* Sr4Cu [Pm-3m, cubic]: r2SCAN electric field gradient Vzz at Cu 0.00 ×10²¹ V/m²
* Sc2Co5ZnB2 [P4/mbm, tetragonal]: r2SCAN electric field gradient Vzz at Sc 3.00 ×10²¹ V/m², asymmetry parameter η of the Sc EFG tensor 0.93, magnitude of the Sc quadrupole coupling constant 15.9 MHz, Sc NQR frequency ν_NQR (highest line) 3.10 MHz, electric field gradient Vzz at Zn 1.62 ×10²¹ V/m², asymmetry parameter η of the Zn EFG tensor 0.11
* YMg2Rh2 [P4/mbm, tetragonal]: r2SCAN electric field gradient Vzz at Y 12.0 ×10²¹ V/m², asymmetry parameter η of the Y EFG tensor 0.00, electric field gradient Vzz at Mg -0.71 ×10²¹ V/m², asymmetry parameter η of the Mg EFG tensor 0.26, magnitude of the Mg quadrupole coupling constant 3.40 MHz, Mg NQR frequency ν_NQR (highest line) 1.01 MHz
* Fe5Ni6Cu [Cmmm, orthorhombic]: r2SCAN electric field gradient Vzz at Cu 0.40 ×10²¹ V/m², asymmetry parameter η of the Cu EFG tensor 0.25, magnitude of the Cu quadrupole coupling constant 2.15 MHz, Cu NQR frequency ν_NQR (highest line) 1.09 MHz
* Sr2ScTeO6 [R-3, rhombohedral]: r2SCAN electric field gradient Vzz at Sr 4.49 ×10²¹ V/m², asymmetry parameter η of the Sr EFG tensor 0.00, magnitude of the Sr quadrupole coupling constant 33.1 MHz, Sr NQR frequency ν_NQR (highest line) 5.52 MHz, electric field gradient Vzz at Sc 0.85 ×10²¹ V/m², asymmetry parameter η of the Sc EFG tensor 0.00